HSE06 run on Ba₃LaTa₃O₁₂ (#160) finished: high-frequency dielectric constant = 4.42, index of refraction = 2.10, birefringence = 0.063, R (below Eg) = 0.126, electronic polarisability = 33.6 Å³ per formula unit [expt.: Ba3LaTa3O12 (phase not stated): refractive index = 2.021 (at 589 nm, least principal value)]
EAM (force field) run on Co₃CuAl₃ (#160) (remark: doubtful: it relaxed to a cell whose proportions differ from the given one's by over 8%; without LO-TO splitting) finished: maximum zone-center phonon frequency (no LO-TO splitting) = 304 cm⁻¹